First-principles data

PBEsol predicts that NaAlS$_{2}$ [#119] has a conventional cell volume of 160.2 Å³ and a number of atoms in the cell of 8.
r2SCAN gives MgAu$_{5}$P [#123] a unit cell volume (Z = 1) of 124.6 Å³.